r2SCAN predicts that Mg4NiAu2 (R-3m) has a Ni 3d PDOS at E_F (states/eV/Ni atom) of 0.38 and an Au 5d PDOS at E_F (states/eV/Au atom) of 0.031.